DFT results

| formula | symmetry | case | functional | remark | result | lab value |
|---|---|---|---|---|---|---|
| monoclinic intermetallic Ca3LaNi2 | C2/m, monoclinic | - | r²SCAN+rVV10 | - | ρλ figure of merit along the worst transport axis 35.4 ×10⁻¹⁶ Ω m²; transport spin polarization 5 % | - |
| monoclinic Na2Tl3AgBr6 (sodium thallium silver bromide) | C2/m, monoclinic | - | r²SCAN+rVV10 | - | formation enthalpy -1.12 eV/atom | - |
| Pd4Se | P-421c | +1.2% uniaxial strain along [001] | DFT-r2SCAN | - | average volume per atom 15.9 Å³/atom | - |
| monoclinic Gd5As2O10I | C2/m, monoclinic | - | DFT-r2SCAN | - | rms displacement of O along the a axis at 298 K 0.084 Å; O rms displacement from equilibrium along b, ⟨u_b²⟩^(1/2), at 298 K 0.090 Å; rms displacement of O along c at 298 K 0.101 Å; rms displacement of I along the a axis at 298 K 0.098 Å; I rms displacement from equilibrium along b, ⟨u_b²⟩^(1/2), at 298 K 0.093 Å; rms displacement of I along c at 298 K 0.116 Å | - |
| monoclinic intermetallic TaMo5 | C2/m, monoclinic | - | DFT-r2SCAN | - | elastic shear modulus 120 GPa; Young's modulus 311 GPa; Poisson ratio (ν) 0.30; D_calc 11.4 g/cm³; bulk modulus 262 GPa; universal elastic anisotropy index 0.24 | - |
| triclinic Ba3Al4O9 (barium aluminum oxide) | P-1, triclinic | point defect Ti(Al), 2i site at (0.26, 0.72, 0.43), under the growth conditions most favorable for the defect | r²SCAN with HSE06 band edges | further charges may be stable | defect formation energy of the +1 charge state for E_F at the valence band edge -3.31 eV; defect formation energy of the -1 charge state for E_F at the valence band edge 6.59 eV | - |
| triclinic CaGeO3 | P-1, triclinic | point defect Sb(Ge), crystallographic site 2i, (x, y, z) = (0.15, 0.91, 0.22) | r²SCAN with HSE06 band edges | further charges may be stable | ZPL energy for hole capture by the -1 charge state 3.57 eV; Franck-Condon shift d_FC for capture of a hole by a center of charge -1 1.24 eV; ⟨ħω⟩ (h⁺ capture, initial q = -1) 58 meV; lower bound on the electron–phonon coupling strength (Huang–Rhys S) for hole capture at defect charge -1 21.5; peak photon energy emitted if hole capture by the -1 charge state is radiative 2.33 eV | - |
| Ag(001)/ZrO2(100) (polar orthorhombic hafnia type) interface | - | - | r²SCAN+rVV10 | this method failed a lab check: a work of adhesion's change between two substrates | interface separation energy 0.69 J m⁻²; work of adhesion (capped at twice the metal surface energy) 0.69 J m⁻²; wetting angle θ 118 deg | Ag on ZrO2: work of adhesion = 0.43 J/m² (liquid metal) |
| intermetallic Ca8Mg2Rh | - | (001) film, thickness ≈ 13 Å, indices referred to the ordered cell | DFT-HSE06 | - | work function φ 2.91 eV | - |
| triclinic ZnGaAlTe2Se2 | P1, triclinic | - | r²SCAN and r²SCAN+rVV10 | signs depend on the cell's orientation | bare electronic contribution to r63 3.39 pm/V; bare electronic contribution to r52 3.30 pm/V; bare electronic contribution to r41 3.22 pm/V; bare electronic contribution to r11 0.44 pm/V; bare electronic contribution to r43 0.57 pm/V; bare electronic contribution to r22 0.53 pm/V | - |
| tetragonal intermetallic HfTi2Ag | P4/mmm, tetragonal | - | DFT-r2SCAN | - | Hf 5d partial density of states at the Fermi level per eV per Hf atom 0.24; Ti 3d partial density of states at the Fermi level per eV per Ti atom 0.99; Ag 4d partial density of states at the Fermi level per eV per Ag atom 0.040 | - |
| tetragonal TiVN2 (titanium vanadium nitride) | P4/mmm, tetragonal | - | DFT-r2SCAN | - | formation enthalpy -1.62 eV/atom | - |
| tetragonal GdAgTe2 (gadolinium silver telluride) | P-421m, tetragonal | - | r²SCAN+rVV10 | - | total magnetic moment per atom 0.00 Bohr magnetons per atom | - |
| InTa(PO4)2(SO4) | Cc | Ta on In's site, in the growth that favours it most | r²SCAN with HSE06 band edges | further charges may be stable | defect formation energy of the +2 charge state for E_F at the valence band edge -5.44 eV | - |
| tetragonal NaAgCu2Cl4 (sodium silver copper chloride) | I-42m, tetragonal | - | DFT-r2SCAN | - | electron DOS mass m_de 0.35 m_e; effective density of states in the conduction band at 300 K 5.2e+18 per cm³; energy separation to the next conduction band 2.74 eV; hole mass 3.1 m_e; hole DOS mass m_dh 6.1 m_e; effective density of states at the valence band edge at 300 K 3.8e+20 per cm³ | - |
| monoclinic MgTa6O16 (magnesium tantalum oxide) | Pm, monoclinic | - | DFT-r2SCAN | - | K_0 239 GPa | - |